DFT results

NiPd3Zn2 (Cmmm) | r2SCAN | energy above the ground-state hull: 52 meV per atom | cohesive energy of the solid: 3.70 eV per atom | DOS at the Fermi level: 0.35 per eV per atom | band-structure Sommerfeld coefficient γ_band: 4.98 mJ/(mol K²) | ρ: 10.39 g/cm^3
CrGaS3 (Pnma, orthorhombic) | r2SCAN | lattice vibrational entropy at 50 K: 9.5 J/(mol K) | lattice vibrational entropy at 100 K: 33.5 J/(mol K) | lattice vibrational entropy at 200 K: 85.5 J/(mol K) | lattice vibrational entropy at 298 K: 126.5 J/(mol K) | lattice vibrational entropy at 600 K: 208.0 J/(mol K) | lattice vibrational entropy at 1000 K: 270.5 J/(mol K)